According to r²SCANh, lithia [Fm-3m, #225] has a C33 of 223 GPa, a C44 of 65.4 GPa and a C66 of 65.4 GPa. In experiments on it, the C44 is 67 GPa.